First-principles data

crystal, space group, system, functional, remark, formation energy with Fermi level at valence band top (charge 0) [eV], formation energy with Fermi level at valence band top (charge -1) [eV]
In2Ge2O7, Fd-3m, "Mg on In's site, in the growth that favours it most", r²SCAN with HSE06 band edges, further charges may be stable, 1.59, 2.54